Calculated properties

At the HSE06+BSE level, AlB5N6 (P3m1) (at 2.5 GPa) shows an E$_{b}$^exc of the direct-exciton ground state of 0.806 eV, an energy of the first bright exciton of 5.479 eV and a refractive index n at 589 nm with electron-hole interaction of 2.205. At the DFT (r2SCAN) level, Zn$_{5}$Au$_{4}$Co (P4/mmm, tetragonal) shows a D(E$_{F}$) of 0.21 per eV per atom. At the r2SCAN+D3(BJ) level, SnHfTa$_{2}$Se$_{8}$ (C2/m, monoclinic) shows a density of states N(E) averaged over approximately E$_{F}$ ± 0.4 eV of 0.315 states/eV per atom and a largest normal-mode wavenumber at the simulation cell's Brillouin-zone center of 225.3 cm⁻¹. According to r2SCAN+rVV10, C$_{6}$H$_{14}$N$_{4}$ (P2$_{1}$/c, monoclinic) has a net magnetization of 0.0 μ_B/atom. According to DFT (PBEsol), SnAg$_{2}$Se$_{2}$Te (Cmc2$_{1}$, orthorhombic) has a bulk modulus K of 49 GPa. According to hybrid DFT (HSE06), Sn$_{2}$SrF$_{6}$ (C2/c, monoclinic) has a theoretical E$_{gap}$ of 4.6 eV. At the r2SCAN+U+rVV10 level, Na$_{2}$Co$_{2}$(C$_{2}$O$_{4}$)$_{3}$·2H$_{2}$O (P2$_{1}$/c, monoclinic) shows an avg. spin mag. moment per Co (own + induced) of 3 Bohr magnetons. At the LAK level, ordered AlP$_{0.75}$As$_{0.25}$ (R3m, rhombohedral) shows an electron effective mass m* of 0.35 m₀. At the r2SCAN+rVV10 level, Sc$_{2}$CeCs$_{2}$S$_{6}$ (C2/m, monoclinic) shows a cell volume per atom of 29 Å^3/atom. At the r2SCAN+rVV10 level, BiLaTl$_{2}$Se$_{4}$ (P2/m, monoclinic) shows a m$_{e}$*[010] of 0.13 m₀, an effective electron mass m*$_{e}$ (∥ [101]) of 0.19 m₀ and a conduction-band effective mass at 4° from [10$\bar{1}$] of 1.1 m₀. At the DFT (r2SCAN) level, In$_{4}$PtIrSr$_{2}$ (Amm2, orthorhombic) shows a D(E$_{F}$) of 0.41 per eV per atom. At the r2SCAN+rVV10 level, DyIBr2 (C2/m) shows a conduction-band mass along the layers of 0.81 m₀, a conduction-band density-of-states effective mass of 0.92 m₀, a 300 K effective density of conduction-band states N$_{C}$ of 2.2e+19 per cm³, an energy difference between the first and second conduction bands of 0.37 eV, an effective mass of holes of 1.2 m₀ and an effective mass of holes within the layers of 1.6 m₀. At the r2SCAN+U and HSE06 level, Ti$_{3}$CoLa$_{2}$O$_{10}$ (I$\bar{4}$m2, tetragonal) shows a max. polar LO freq. of 841 cm⁻¹. According to r2SCAN+D3, mercurous sulfate (Hg$_{2}$SO$_{4}$) (P2/c, monoclinic) has an E$_{f}$ of -1.1 eV per atom. When it is measured, the formation enthalpy is -743.58 kJ/mol (298 K). According to hybrid DFT (HSE06), hafnium lead carbide (Hf$_{2}$PbC) (P6$_{3}$/mmc, hexagonal) (+0.75% isotropic strain within the (0001) plane) has a theoretical E$_{gap}$ of 0.0 eV. According to DFT (r2SCAN), ordered Sr$_{0.6}$Ca$_{0.4}$O (P$\bar{3}$m1, trigonal) has a ρ$_{calc}$ of 4.45 g/cm³, a decomposition energy ΔE$_{d}$ (compound minus competing phases) of 27 meV per atom and a cohesive energy of 5.42 eV per atom.